Simulation summary

Compound & Space group & System & Functional & Remark & Theoretical band gap [eV] & experimental value \\
\hline
Ru2 Ta1 V1 & P4/mmm, tetragonal & - & DFT (r2SCAN) & - & 0.00 & - \\
NF3 & Fd-3 & - & r2SCAN+rVV10 & - & 7.71 & - \\
Ni$_{0.5}$Fe$_{0.5}$Ta$_{2}$O$_{6}$ & P4$_{2}$/mnm, tetragonal & random alloy & hybrid DFT (HSE06) & - & 2.58 & - \\
A15 trichromium silicide & - & - & SCAN & - & 0.00 & band gap = 0 eV (A15, metallic, no gap) \\
Ba3 La1 O6 Rh1 & R$\bar{3}$c, rhombohedral & - & hybrid DFT (HSE06) & - & 3.55 & - \\
Fe4 Si3 Ti1 & P4/mmm, tetragonal & biaxial ε$_{∥}$ = +2%, (001) plane & DFT (r2SCAN) & doubtful: the gap is so narrow that the bands may be crossed or inverted & 0.02 & - \\
Al1 Mn8 Zr3 & P3m1, trigonal & - & DFT (r2SCAN) & - & 0.00 & - \\
Fe1 Mo2 Se4 & P$\bar{1}$, triclinic & - & hybrid DFT (HSE06) & - & 0.98 & - \\
calcite-type vanadium borate & R$\bar{3}$c, rhombohedral & structure optimized with r2SCAN+U & r2SCANh & - & 1.90 & - \\
Ag1 Se2 Y1 & P3m1, trigonal & - & hybrid DFT (HSE06) & - & 2.53 & - \\
Cd1 Pb2 S3 & Immm, orthorhombic & - & hybrid DFT (HSE06) & - & 1.18 & - \\
Cd1 I6 Pb2 & P$\bar{3}$1m, trigonal & - & DSH & - & 3.79 & - \\
C$_{10}$H$_{9}$AgF$_{3}$N$_{3}$O$_{3}$S & P$\bar{1}$, triclinic & - & hybrid DFT (HSE06) & - & 4.78 & - \\
Ag6RhF12 & R-3 & - & DFT (r2SCAN) & - & 0.00 & - \\
Hf1 Pd4 Zn5 & P4/mmm, tetragonal & - & HISS & - & 0.00 & - \\
Sr$_{0.875}$Ba$_{0.125}$Gd$_{2}$O$_{4}$ & Pnma, orthorhombic & random alloy & hybrid DFT (HSE06) & - & 5.02 & - \\
ordered HgS$_{0.2}$Se$_{0.2}$Te$_{0.6}$ & Cm, monoclinic & - & vdW-DF-cx & - & 0.00 & - \\
As2 Hf1 Mn2 & I4/mmm, tetragonal & biaxial ε$_{∥}$ = -0.5%, (110) plane & MS1 & - & 0.00 & - \\
HfRh2Cu & P4/mmm & - & vdW-DF3-opt1 & - & 0.00 & - \\
La1 Pd1 Zn1 & Pnma, orthorhombic & - & optB88-vdW & - & 0.00 & - \\
Pb4SnS3Te2 & Imm2 & - & LAK & doubtful: the cells may differ in a second way, such as a distortion that only some of them made, so their differences needn't come from the stated change & 0.68 & - \\
Se3 Sn1 Sr2 & P$\bar{3}$m1, trigonal & - & hybrid DFT (HSE06) & - & 1.95 & - \\
(Gd$_{0.125}$La$_{0.875}$)$_{2}$Sn$_{2}$O$_{7}$ & Fd$\bar{3}$m, cubic & random alloy & hybrid DFT (HSE06) & - & 4.42 & - \\
C1 I2 Sc2 & P$\bar{3}$m1, trigonal & biaxial ε$_{∥}$ = -1.5%, (0001) plane & HSE06+D3 & - & 0.49 & - \\
Zn3SeS2 & Cc & - & hybrid DFT (HSE06) & - & 2.90 & - \\
Am1 Br1 F1 & P4/nmm, tetragonal & - & DFT (r2SCAN) & - & 1.33 & - \\
Ti4VPd3 & P4/mmm & - & r2SCAN-L & - & 0.00 & - \\
Pb1 Se1 Te1 Zn1 & - & sheet, two monolayers in the same orientation, selenium above zinc & HSE06+D3 & - & 1.52 & - \\
calcium diselenite & Pbcn, orthorhombic & - & hybrid DFT (HSE06) & - & 4.83 & - \\
Co1 Cs1 H6 K2 & R$\bar{3}$, rhombohedral & - & hybrid DFT (HSE06) & - & 4.27 & - \\
HfTi5C3 & P31m & - & DFT (LDA) & - & 0.00 & - \\
ordered Cs$_{1.5}$Rb$_{0.5}$AuBi & Pm, monoclinic & - & hybrid DFT (HSE06) & - & 1.25 & - \\